First-principles data

Formula & Symmetry & System & Method & Remark & Result \\
\hline
amorphous In47Sn31Si22 oxide & - & - & r2SCAN+rVV10 & a learned potential made the glass & density 5.77 g/cm³ \\
dittmarite-type NH$_{4}$MnPO$_{4}$·H$_{2}$O & - & - & r2SCAN+U+rVV10 & - & mean spins with what they induce (Mn) 5 μB \\
Bi$_{3}$Mg$_{7}$N$_{2}$ & #65 & - & r2SCAN+rVV10 & - & electrons per atom (filled shells, Bi 6s) 1.9; band centre from the Fermi level (filled shells, Bi 6s) -10.84 eV; electrons per atom (filled shells, Bi 6p) 4.7; band centre from the Fermi level (filled shells, Bi 6p) -2.28 eV; electrons per atom (filled shells, N 2p) 5.0; band centre from the Fermi level (filled shells, N 2p) -3.36 eV \\
WMoSe2Te2 & Cm & sheet, 2 layers & MACE-MPA-0+D3(BJ) (machine-learned potential) & - & cleavage energy 0.50 J/m2 \\
Cl$_{6}$CrNaTl$_{2}$(10-10) slab & #164 & 6.0 Å film & HSE06 hybrid DFT & - & surface energy 0.06 J/m2 \\
Al$_{2}$Cu$_{2}$PtRhTi$_{2}$ & #115 & Ag substitutional on Pt, 1 in 4 & DFT (PBEsol) & - & substitution energy 2.12 eV \\
B$_{4}$V$_{3}$(110) slab & #71 & - & r2SCAN meta-GGA & - & surface energy 3.23 J/m2 \\
C$_{6}$H$_{11}$Cd$_{2}$Cl$_{5}$N$_{2}$O$_{3}$ & #2 & - & r2SCAN+rVV10 & - & electron density of states mass 7.1 m_e; effective density of conduction states at 300 K 4.8e+20 per cm³; distance to the next conduction band 0.00 eV; hole mass 2.1 m_e; hole density of states mass 6.1 m_e; effective density of valence states at 300 K 3.8e+20 per cm³ \\
C2H12Br4HgN2O & P21/m & - & r2SCAN+rVV10 & - & field gradient Vzz (O) -16.7 ×10²¹ V/m²; field gradient's asymmetry (O) 0.64; quadrupole coupling size (O) 10.3 MHz; highest NQR line (O) 2.90 MHz \\
ZrPtGe & P63mc & - & r2SCAN meta-GGA & - & energy of formation -1.05 eV/atom \\
CdNi & #227 & - & r2SCAN meta-GGA & - & shear modulus 42.3 GPa; Young's modulus 112 GPa; Poisson ratio 0.32; density 9.33 g/cm³; hydrostatic bulk modulus 106 GPa; universal anisotropy index 0.08 \\
In2Al3As5 & R-3m & - & HSE06 hybrid DFT & - & calculated band gap 0.00 eV \\
AgCuRhTa & #216 & - & HISS & - & lowest optical phonon at the zone centre (negative if imaginary) 122.7 cm⁻¹ \\
Mn$_{4}$VZr & #160 & - & r2SCAN meta-GGA & - & resistivity times mean free path along worst axis 15.7 ×10⁻¹⁶ Ω m²; spin polarisation of current 27 % \\
As$_{4}$PtRh$_{3}$Sr$_{2}$ & #115 & - & r2SCAN meta-GGA & - & nearest neighbours (Rh–As) 2.47 Å; nearest neighbours (Pt–As) 2.56 Å; nearest neighbours (Sr–As) 3.25 Å \\
AgBa$_{4}$Cu$_{3}$F$_{4}$S$_{4}$ & #129 & - & HSE06 hybrid DFT & - & volume 19.7 Å³/atom \\
Cs$_{2}$Np$_{3}$PbS$_{8}$ & #160 & - & r2SCAN+rVV10 & - & electrons per atom (filled shells, Cs 5p) 6.0; band centre from the valence band top (filled shells, Cs 5p) -8.00 eV; electrons per atom (filled shells, Pb 6s) 1.9; band centre from the valence band top (filled shells, Pb 6s) -7.30 eV; electrons per atom (filled shells, Pb 6p) 1.6; electrons per atom (filled shells, Np 6d) 2.3 \\
F$_{9}$GaSc$_{2}$ & #164 & -3.6% uniaxial strain along [0001], other dimensions held & HSE06+BSE & - & binding energy of the lowest direct exciton 2.667 eV; energy of the lowest bright exciton 6.715 eV; refractive index at 589 nm with excitons 1.511 \\
NaHF2 & Pnnm & - & HSE06 hybrid DFT & - & calculated widest gap near the Fermi level 9.371 eV; calculated gap between filled and empty levels 9.371 eV \\
Be$_{4}$Ru & #63 & - & DFT (PBEsol) & - & bulk modulus 174 GPa \\
BaPt$_{2}$S$_{4}$ & #11 & - & r2SCAN meta-GGA & - & bulk over shear modulus 2.39; longitudinal sound speed 3.55 km/s; transverse sound speed 1.84 km/s; mean sound speed 2.06 km/s; Debye temperature 217 K; minimum lattice thermal conductivity 0.50 W/(m K) \\
Al$_{7}$Cu & #8 & In substitutional on Al (next to 8 Al and 4 Cu), 1 in 42 & r2SCAN+SOC & doubtful: it includes the strain energy of another functional's geometry & substitution energy 0.70 eV \\
CaYIr2Ge4 & Immm & - & r2SCAN meta-GGA & - & mean Bader basin volume (Ca) 12.1 Å³; mean Bader basin volume (Y) 16.1 Å³; mean Bader basin volume (Ir) 23.8 Å³; mean Bader basin volume (Ge) 18.9 Å³ \\
La2IrZn & P21/m & - & r2SCAN meta-GGA & - & nearest neighbours (Ir–Zn) 2.77 Å; nearest neighbours (La–Ir) 3.01 Å \\
AgBi2PuO8 & C2/m & - & r2SCAN meta-GGA & - & nearest neighbours (Pu–O) 1.83 Å; nearest neighbours (Ag–O) 2.03 Å; nearest neighbours (Bi–O) 2.18 Å \\
HfNiSc & #62 & - & r2SCAN meta-GGA & - & resistivity times mean free path along worst axis 33.1 ×10⁻¹⁶ Ω m² \\
Bi2TeSeBr2 & P3m1 & - & r2SCAN+rVV10 & - & field gradient Vzz (Te) -1.27 ×10²¹ V/m²; field gradient's asymmetry (Te) 0.00; field gradient Vzz (Se) -7.16 ×10²¹ V/m²; field gradient's asymmetry (Se) 0.00 \\
chalcopyrite-type zinc tin phosphide & - & -2% biaxial strain in the (001) plane & HSE06 hybrid DFT & - & strain normal to the (001) plane 1.884 % \\
SiCl$_{4}$ (silicon tetrachloride) & #60 & - & r2SCAN meta-GGA & - & energy of formation -1.44 eV/atom \\
BeS$_{4}$SnTl$_{2}$ & #82 & - & r2SCAN+rVV10 shifted to the HSE06 gap & - & refractive index at long wavelengths 2.63; electronic permittivity 6.93; refractive index at 589 nm 2.86; birefringence at long wavelengths 0.246; birefringence at 589 nm 0.303; onset of direct absorption at 1 per μm 3.07 eV \\
CsEu2F7 & C2/m & - & r2SCAN+rVV10 & - & energy of formation -3.84 eV/atom \\
NV$_{8}$ & #136 & - & HISS & - & volume 12.0 Å³/atom \\